When CsTl₂AcBr₆ (No. 146) is calculated with r2SCAN+rVV10, the energy offset between the first and second valence bands is 0.53 eV.
When RbLuMo2O8 (P-3m1) is calculated with DFT-r2SCAN, the energy offset between the first and second valence bands is 0.00 eV.
When CsIO₃ (No. 160) is calculated with DFT-r2SCAN, the energy offset between the first and second valence bands is 0.46 eV.
When C12H8O4 (P-1) is calculated with r2SCAN+rVV10, the energy offset between the first and second valence bands is 0.46 eV.
We ran DFT-r2SCAN on BaHfF₆ (No. 225) and found that its energy offset between the first and second valence bands is 0.00 eV.
When Rb₂SrCd₂S₄ (No. 12) is calculated with r2SCAN+rVV10, the energy offset between the first and second valence bands is 0.06 eV.
We ran DFT-r2SCAN on Ba₄GaON₃ (No. 61) and found that its energy offset between the first and second valence bands is 0.00 eV.
When KMgRhCl₆ (No. 149) is calculated with r2SCAN+rVV10, the energy offset between the first and second valence bands is 0.00 eV.
We ran r2SCAN+rVV10 on Sr₃BiN (No. 221) and found that its energy offset between the first and second valence bands is 0.00 eV.
We ran r2SCAN+rVV10 on Ba₂AuP₃ (No. 14) and found that its energy offset between the first and second valence bands is 0.12 eV.
We ran DFT-r2SCAN on Na2DyBiS4 (P2/m) and found that its energy offset between the first and second valence bands is 0.62 eV.
We ran r2SCAN+rVV10 on K₃ZnCl₅ (No. 140) and found that its energy offset between the first and second valence bands is 0.03 eV.
When I-phase Cu₂MoS₄ is calculated with r2SCAN+rVV10, the energy offset between the first and second valence bands is 0.00 eV.
We ran r2SCAN+rVV10 on Cs₂ZnPdCl₆ (No. 139) and found that its energy offset between the first and second valence bands is 0.32 eV.
We ran DFT-r2SCAN on NaCuScCl5 (C2/c) and found that its energy offset between the first and second valence bands is 0.00 eV.
We ran DFT-r2SCAN on Li₄ZnSe₃ (No. 9) and found that its energy offset between the first and second valence bands is 0.09 eV.
When NaCdAlF₆ (No. 62) is calculated with DFT-r2SCAN, the energy offset between the first and second valence bands is 0.00 eV.
We ran r2SCAN+rVV10 on RbAuThTe₃ (No. 63) and found that its energy offset between the first and second valence bands is 0.31 eV.
When TlAgCeBr6 (P-31c) is calculated with r2SCAN+rVV10, the energy offset between the first and second valence bands is 0.09 eV.
We ran DFT-r2SCAN on burpalite (Na₂CaZrSi₂O₇F₂) and found that its energy offset between the first and second valence bands is 0.00 eV.
When Rb₂ZnSeS (No. 11) is calculated with r2SCAN+rVV10, the energy offset between the first and second valence bands is 0.01 eV.
When CdZn₂S₃ (No. 9) is calculated with DFT-r2SCAN, the energy offset between the first and second valence bands is 0.00 eV.
When Bi₂ScO₄Cl (No. 123) is calculated with DFT-r2SCAN, the energy offset between the first and second valence bands is 0.98 eV.
When Rb₂CaH₄ (No. 139) is calculated with DFT-r2SCAN, the energy offset between the first and second valence bands is 0.13 eV.